Formula, Symmetry, System, Theory, Result
hexagonal gallium telluride, No. 194, Te 3d5/2 photoelectron line, HSE, binding energy E_B (E_VBM = 0) 569.93 eV
BaNb2O6, Pbam, "Ba 3d core level, reference: barium, in space group 229", r²SCAN, binding energy E_B (E_VBM = 0) 777.96 eV; core-level shift (CLS) -2.54 eV; initial-state term of the binding energy shift ΔE_B -4.49 eV; core-level shift due to final-state effects 1.95 eV
SnWO4, Pnna, Sn 3d5/2 core level, HSE, binding energy E_B (E_VBM = 0) 482.19 eV
ordered Ba0.2Sr0.8O, No. 12, Sr 3d5/2 photoelectron line, HSE, binding energy E_B (E_VBM = 0) 129.39 eV
ferroelectric LiNbO3, R3c, "O 1s core level, reference: IrO2, in space group 136", r²SCAN, binding energy E_B (E_VBM = 0) 527.47 eV; core-level shift (CLS) -2.53 eV; initial-state term of the binding energy shift ΔE_B -3.86 eV; core-level shift due to final-state effects 1.33 eV
Ba3BiN, P63/mmc, Bi 4f7/2 core level, HSE, binding energy E_B (E_VBM = 0) 154.26 eV
Gd2Mo3O12, P-421m, Mo 3d5/2 core level, HSE, binding energy E_B (E_VBM = 0) 228.19 eV
BaZn2Si2O7, Cmcm, O 1s core level, HSE, binding energy E_B (E_VBM = 0) 527.49 eV
yttrium thiophosphate, No. 142, P 2p3/2 photoelectron line, HSE, binding energy E_B (E_VBM = 0) 130.46 eV
Ga8As7P, F-43m, Ga 2p3/2 core level, HSE, binding energy E_B (E_VBM = 0) 1113.69 eV